First-principles data

- Mn3Co4Ge [I4/mmm]: PET-OMat-S (machine-learned potential) volume of the conventional unit cell 185.6 Å³, number of formula units Z 2